First-principles data

CaIrGaSi (R3m) was studied in PET-OMAD-S (machine-learned potential), where its heat of formation equals -0.63 eV atom⁻¹.
Within r²SCAN, the (110) surface of MgCdSe2 (I-42d) is found to have a surface formation energy of 0.45 J/m^2.
RbBiCoCl6 (C2) was studied in r2SCAN+U+rVV10, where its electron DOS effective mass equals 18 m0, its Nc at room temperature equals 1.9e+21 cm^-3, its ΔE to next CB (same spin) equals 0.53 eV, its separation between the spin-up and spin-down conduction band minima equals 0.99 eV, its hole effective mass equals 6.8 m0 and its DOS effective mass m*_DOS (holes) equals 4.8 m0.
KNd2NbO6 (C2/m) was studied in r²SCAN, where its shear modulus equals 52.9 GPa, its Young's modulus (Y) equals 136 GPa, its lateral contraction ratio ν equals 0.29, its ρ equals 5.66 g/cm^3, its bulk modulus −V(∂P/∂V) equals 108 GPa and its universal anisotropy factor AU equals 0.42.
Within r²SCAN, Y3RuPt2 (P4/mmm) is found to have a DOS at the Fermi level of 0.41 per eV per atom.
IrPd2NiGe2 (P-4m2) was studied in vdW-DF-cx, where its density of states within about 0.2 eV of the Fermi energy equals 0.425 states/eV per atom.
Th2Si (I4/mcm) was studied in r²SCAN, where its incompressibility equals 82 GPa.
Within r2SCAN+SOC, Mo3Te2S4 (P3m1) (remark: The undoped crystal's own electrons and holes change the coefficient by 10 μV/K or more up to 10²⁰ per cm³ at 300 K, up to 10²¹ at 600 K and up to 10²¹ at 900 K, and the second set's often at heavier doping and lower temperature too. Those values, of which some even have their sign reversed, hang on the overlap, and on giving electrons and holes the same relaxation time. r2SCAN can close a real gap. HSE06 gives these bands no gap) is found to have a Seebeck coefficient S of the undoped material at room temperature of 10 μV/K, a Seebeck coefficient S of the undoped material at 600 K of 0 μV/K and a Seebeck coefficient S of the undoped material at 900 K of -9 μV/K.
La2Ir5AlB2 (P4/mbm) was studied in r²SCAN, where its Vzz at the La nucleus equals 30.9 ×10²¹ V/m², its electric field gradient asymmetry η at the lanthanum nucleus equals 0.19, its magnitude of the La quadrupole coupling constant equals 154 MHz, its highest La NQR frequency equals 32.9 MHz, its Vzz at the Al nucleus equals 1.81 ×10²¹ V/m² and its electric field gradient asymmetry η at the aluminum nucleus equals 0.00.
Within HSE, Cs2Cu3AcF12 (R-3m) is found to have a computed single-spin-channel band gap of 7.49 eV.
HfMn3Mg8 (P3m1) was studied in GGA-PBEsol, where its net magnetic moment μ equals 0.81 μB/atom.
Within r²SCAN, Ni2In-type BaF2 is found to have a direction-averaged hole mass mh (harmonic mean) of 2.391 m0 and an optical transition energy (median) of 13.59 eV.
Within HSE, aluminum at the zirconium position in ZrSi2O6 (C2/c) is found to have an ε(0/−) − Ev of 1.34 eV and an Ec − ε(0/−) of 5.45 eV.
NiSi2 (111) on a Ca2SiO4 (100) substrate was studied in r2SCAN+rVV10, where its minimum distance across the interface d_min equals 1.76 angstrom and its interfacial dipole shift equals 3.34 eV.
Within r2SCAN+U, In2CrPuO8 (Cmmm) is found to have a Cr magnetic moment of 1.73 μB and a Pu magnetic moment of 2.35 μB.
La2AsTe (R-3m) was studied in HSE, where its computed band gap equals 0.00 eV.